Simulation summary

## FeGaIrO6 (space group P-31c)
r²SCAN+U results
me* in the ab plane: 0.87 m0
effective mass of electrons along the crystallographic c axis: 2.5 m0

## TlHg₃Cd₃SnAs₃Se₁₂ (space group P1)
r²SCAN+rVV10 results
formation energy per atom: -0.36 eV atom⁻¹

## AcCmN₂ (space group R3̄m)
r2SCAN results
average volume per atom: 18.4 Å3/atom

## NdTm3S6 (space group P21/m)
r2SCAN results
remark: without LO-TO splitting
highest-frequency Γ mode without LO–TO splitting: 350 cm-1

## CuMn₂S₄ (space group Fd3̄m)
r2SCAN results
small-sphere absorption in water over the 400–700 nm range: 19 μm²/μm³
small-sphere absorption in water over the 700–1350 nm range: 9.2 μm²/μm³

## Ba3Er2Cu2PtO10 (space group C2/m)
r2SCAN results
remark: 4f levels left out; 4f moments left out
dE_g/dP: 2.0 meV/GPa
calculated band gap volume deformation potential: -0.24 eV
calculated aV (lowest direct gap): -0.09 eV
logarithmic volume derivative of the magnetic moment: 0.06
bulk modulus −V(∂P/∂V): 118 GPa

## C₂H₈N₆NiS₂ (space group P2₁/c), external pressure of 4 GPa
LDA results
calculated energy gap: 1.42 eV

## 6R-CaSi₂
r2SCAN results
imaginary part of the interband dielectric function at 0.5 eV: 0.57
imaginary part of the interband dielectric function at 0.75 eV: 1.5
imaginary part of the interband dielectric function at 1 eV: 1.1
imaginary part of the interband dielectric function at 1.25 eV: 3.3
imaginary part of the interband dielectric function at 1.5 eV: 7.0
imaginary part of the interband dielectric function at 2 eV: 10

## NbNi4Co (space group F-43m)
r2SCAN results
remark: without LO-TO splitting
highest-frequency Γ mode without LO–TO splitting: 440 cm-1

## TiRh₂Cu (space group P4/mmm)
r2SCAN results
main component Vzz of the EFG tensor at Cu: -2.26 ×10²¹ V/m²
η of the EFG at Cu: 0.00
Cu quadrupolar coupling magnitude: 12.0 MHz
highest-frequency Cu NQR line: 6.02 MHz

## Pnma SrZrO3(001) on Pm-3m BaSnO3(110), fit 2
r²SCAN+rVV10 with HSE06 band edges results
ΔEv (SrZrO₃ relative to BaSnO₃): 0.159 eV
ΔEc (SrZrO₃ relative to BaSnO₃): 2.88 eV

## FeSi₂ (space group Cmce), temp. 300 K
r2SCAN results
frequency ω at which the normalized cumulative κL reaches 50%: 137 cm-1
frequency ω at which the normalized cumulative κL reaches 90%: 297 cm-1

## hexagonal Pd2Ge (space group P-62m)
r2SCAN results
mean coefficient of linear thermal expansion at 1000 K: 14.9 ppm/°C

## SrInSn₄ (space group F4̄3m)
r2SCAN results
calculated energy gap: 0.00 eV

## Ni₃As (space group Cmcm)
r2SCAN results
imaginary part of the interband dielectric function at 3 eV: 11
imaginary part of the interband dielectric function at 5 eV: 5.6

## MnSb(101̄0)/TiN(100) stack, coincidence cell 2
r²SCAN+rVV10 results
W_sep: 0.793 J m-2
shortest interatomic distance across the interface: 2.91 angstrom
Φ(MnSb) − Φ(TiN): 1.85 eV